Calculated properties

| Compound | Symmetry | System | Theory | Poisson's ratio (Hill average) |
|---|---|---|---|---|
| AsBa4Te3 | Pm-3m, no. 221 | constrained to the Ba4AsSe3 lattice | GGA-PBEsol | 0.358 |